DFT results

1. tetragonal Ti2Pd2In [P4/mbm, no. 127]: r2SCAN meta-GGA unit cell volume (10 atoms) 169.3 Å³
2. SrYbPBr [R3m]: r2SCAN+rVV10 unit cell volume (hexagonal axes) 333.2 Å³, number of formula units Z 3
3. tetragonal MgTaAg6 [P4/mmm, no. 123]: EAM (force field) conventional cell volume 142.6 Å³, number of formula units Z 1
4. monoclinic SnGe2S6 [C2/c, no. 15]: MACE-MPA-0+D3(BJ) (machine-learned potential) unit cell volume (36 atoms) 862.9 Å³
5. orthorhombic TlY2F7 [Cmmm, no. 65]: r2SCAN meta-GGA cell volume V (20 atoms) 344.0 Å³, volume per atom 17.20 Å³
6. rhombohedral RuPt2AgCu4 [R-3m, no. 166]: DFT (PBEsol) volume of the unit cell (hexagonal axes) 316.8 Å³, number of formula units Z 3, volume per atom 13.20 Å³
7. tetragonal HfZrSn2As2 [P4mm, no. 99]: LAK conventional cell volume 134.8 Å³, number of formula units Z 1
8. orthorhombic MgNi2Pd2Ag4 [Immm, no. 71]: r2SCAN meta-GGA unit cell volume (18 atoms) 272.1 Å³
9. tetragonal FeMo2O6 [P-421m, no. 113]: r2SCAN+U unit-cell volume 200.2 Å³, number of atoms in the cell 18
10. tetragonal zirconium digermanide [I4/mmm, no. 139]: DFT (PBEsol) unit cell volume 106.0 Å³, number of atoms in the cell 6
11. orthorhombic Rb2AuBi [Cmcm, no. 63]: r2SCAN+rVV10 unit cell volume 610.6 Å³, number of formula units Z 4
12. orthorhombic Sr2RhAuIn4 [Amm2, no. 38]: r2SCAN meta-GGA cell volume V (16 atoms) 399.8 Å³
13. zinc-blende cadmium(II) selenide [F-43m, no. 216]: DFT (PBEsol) unit cell volume 224.0 Å³, number of formula units Z 4
14. hexagonal MoTeSe [P-6m2, no. 187]: vdW-DF-cx cell volume V 133.5 Å³, number of formula units Z 2, volume per atom 22.25 Å³
15. cubic Lu6Ni16Ge7 [Fm-3m, no. 225]: r2SCAN meta-GGA unit cell volume (116 atoms) 1615 Å³, volume per atom 13.92 Å³
16. orthorhombic TiZrGeSi3 [C222, no. 21]: PET-OMat-S (machine-learned potential) unit cell volume (24 atoms) 383.8 Å³